With DFT (r2SCAN), we obtain for Zn at infinite dilution in NiAs-type platinum monobismuthide (remark: it replaces Bi; with a chemical potential of -0.56 eV for the replaced atom) a solution energy relative to the elemental solute of -0.52 eV.
Calculations on ZrTiTa2 [F-43m] with DFT (r2SCAN) yield a mean Zr Bader volume of 16.4 Å^3, a mean Ti Bader volume of 12.8 Å^3 and a mean Ta Bader volume of 23.6 Å^3.
With DFT (r2SCAN), we obtain for tetragonal CaYRh₂ [P4/mmm] an occupation n_4d per Y atom of 2.0, a centroid of the occupied Y 4d PDOS (EF = 0) of -2.33 eV, an occupation n_4d per Rh atom of 8.7 and a centroid of the occupied Rh 4d PDOS (EF = 0) of -1.93 eV.
With r²SCAN+rVV10, we obtain for Hg3TeS2F6 [P-3m1] an E_hull of 98 meV atom⁻¹, a cohesive energy of 2.74 eV per atom, a calculated density of 6.21 g/cm3 and an E_form (SOC) of -1.379 eV per atom.
Calculations on orthorhombic YMgGaS₄ [Imma] with DFT (r2SCAN) yield a vibrational contribution to the free energy at 50 K of 39 meV atom⁻¹, a vibrational contribution to the free energy at 100 K of 36 meV atom⁻¹, a vibrational contribution to the free energy at 200 K of 22 meV atom⁻¹, a vibrational contribution to the free energy at 298 K of -3 meV atom⁻¹, a vibrational contribution to the free energy at 600 K of -120 meV atom⁻¹ and a vibrational contribution to the free energy at 1000 K of -334 meV atom⁻¹.
Calculations on tetragonal La₃Rh₂B₂N₃ [I4/mmm] with DFT (r2SCAN) yield a shear modulus of elasticity of 71.6 GPa, a modulus of elasticity of 187 GPa, a Poisson's ratio of 0.31, a calculated density of 7.61 g/cm3, a B of 162 GPa and a Ranganathan–Ostoja-Starzewski anisotropy index of 0.37.
Calculations on Ru5AlGe4 [P4/mmm] with DFT (r2SCAN) yield a C11 of 436 GPa, a C12 of 133 GPa, a C13 of 131 GPa, a C33 of 435 GPa, a C44 of 28.6 GPa and a C66 of 56.5 GPa.
Calculations on monoclinic Pr₃Si₂S₈Cl [C2/c] with r²SCAN shifted to the HSE06 gap yield a long-wavelength index of refraction of 2.35, a clamped-ion dielectric permittivity ε(∞) of 5.50, a refractive index n (λ = 589 nm) of 2.45, a birefringence in the long-wavelength limit of 0.050, a birefringence at 589 nm of 0.064 and a V-number of 18.
Calculations on an orthorhombic Ag₂HfTiO₂(AsO₄)₂(100) slab [Pna2₁] with r²SCAN+rVV10 yield a surface ionisation energy of 6.94 eV.
Calculations on cubic Ba₂NiUO₆ [Fm3̄m] (at 600 K) with r²SCAN+U yield a median mean free path of heat carriers of 3.8 nm, a median group speed of heat-conducting phonon modes of 2.6 km s⁻¹ and a thermal-conductivity-weighted median phonon lifetime of 2.0 ps.
With DFT (r2SCAN), we obtain for orthorhombic lead scandium tantalum oxide [Pmm2] a formation energy per atom of -2.61 eV per atom.
With DFT (r2SCAN), we obtain for orthorhombic CaFe₆Ge₆ [Immm] an occupation n_3d per Fe atom of 6.8, a centroid of the occupied Fe 3d PDOS (EF = 0) of -2.82 eV, an occupation n_4s per Ge atom of 1.5, a centroid of the occupied Ge 4s PDOS (EF = 0) of -9.18 eV, an occupation n_4p per Ge atom of 3.1 and a centroid of the occupied Ge 4p PDOS (EF = 0) of -3.88 eV.
With r²SCAN+rVV10, we obtain for monoclinic C₁₃H₁₁ClO₃ [P2₁] a shear modulus of elasticity of 5.8 GPa, a modulus of elasticity of 15.0 GPa, a Poisson's ratio of 0.30, a calculated density of 1.55 g/cm3, a B of 12.2 GPa and a Ranganathan–Ostoja-Starzewski anisotropy index of 2.6.
Calculations on tetragonal HgRh₂NiC [P4/mmm] with DFT-LDA yield a frequency of the lowest Γ-point optical mode (negative values denote imaginary frequencies) of 86.66 cm^-1.
With r²SCAN+rVV10, we obtain for R-3m Bi2Se3(0001) on Fm-3m GeTe(111) an ideal work of separation (W_sep) of 0.42 J/m² and a shortest distance across the interface of 3.15 angstrom.
Calculations on a 4H-SiC channel with a Ho₀.₆Ge₀.₄O₁.₇ dielectric with r²SCAN with hybrid band edges (remark: a learned potential made the glass; 4f levels left out) yield a hole injection barrier of 2.419 eV.